Calculated properties

Compound	Symmetry	Case	Method	Result
In6S7	P21/m	electrons	HSE06 + SOC	(S²σ/τ)_max at T = 300 K 6.3 ×10¹⁰ W/(m K² s); (S²σ/τ)_max at T = 600 K 18 ×10¹⁰ W/(m K² s); (S²σ/τ)_max at T = 900 K 30 ×10¹⁰ W/(m K² s)
Pb2HfO6	P42/mnm	-	r²SCAN	electron density-of-states effective mass 0.24 m_0; N_c at 300 K 2.9e+18 per cm³; E_CB2 − E_CB1 1.36 eV; effective mass of a hole (m*_h) 2.0 m_0; DOS effective mass m*_DOS (holes) 1.9 m_0; hole effective density of states (Nv) at 300 K 6.4e+19 per cm³